Computed values

[r²SCAN] rhombohedral Zn4BeS4Te (space group R3m): unit-cell volume (hexagonal axes) = 607.0 Å³, number of atoms in the cell = 30
[r²SCAN] triclinic V2Hg3O6 (space group P-1): volume of the conventional unit cell = 173.0 Å³, number of formula units Z = 1